r2SCAN+rVV10 predicts that barium silver antimonide (Ba2Ag3Sb5) (C2/c) has a resistivity times mean free path along worst axis of 63.4 ×10⁻¹⁶ Ω m².
PBEsol+SOC predicts that HoNiBi intermetallic (F-43m) has a density of states within about 0.2 eV of the Fermi level of 1.316 states/eV per atom, a largest spin moment on one atom of 3.522 μB and a largest orbital moment on one atom, in size of 3.796 μB.
r2SCAN + spin-orbit coupling predicts that silver palladium tin fluoride (Ag2PdSnF8) (P-1) (remark: The undoped crystal's own electrons and holes change the coefficient by 10 μV/K or more up to 10¹⁸ per cm³ at 900 K, and the second set's often at heavier doping and lower temperature too. Those values hang on the gap, and on giving electrons and holes the same relaxation time. r2SCAN usually makes a gap too narrow. HSE06 gives these bands a gap of 2.94 eV; The holes are so heavy that they may hop rather than move in bands, which the calculation assumes) has a undoped Seebeck coefficient (best conducting, 600 K) of 30 μV/K, a undoped Seebeck coefficient (best conducting, 900 K) of 76 μV/K, a undoped Seebeck coefficient (second, 600 K) of 477 μV/K, a undoped Seebeck coefficient (second, 900 K) of 208 μV/K, a undoped Seebeck coefficient (third, 600 K) of -1107 μV/K and a undoped Seebeck coefficient (third, 900 K) of -693 μV/K.
HSE06 hybrid DFT predicts that KBaSiO3(OH) (P21) has a calculated least direct gap of 5.69 eV and a calculated band gap with spin-orbit coupling of 5.69 eV.
r2SCAN meta-GGA predicts that RhPd2Cu intermetallic (P4/mmm) has a site moments (Rh) of 1.18 μB, a site moments (Pd) of 0.34 μB and a site moments (Cu) of 0.05 μB.
r2SCAN meta-GGA gives CsCl-type YCd an interband ε2 (3 eV) of 12 and an interband ε2 (5 eV) of 4.7.
r2SCAN meta-GGA gives CuZn4Al intermetallic (Fmmm) a mean Bader basin volume (Cu) of 16.4 Å³, a mean Bader basin volume (Zn) of 15.9 Å³ and a mean Bader basin volume (Al) of 9.8 Å³.
r2SCAN meta-GGA gives Ba6Sr2Ni intermetallic (Fm-3m) a nearest neighbours (Ba–Ni) of 3.08 Å and a nearest neighbours (Ba–Sr) of 4.50 Å.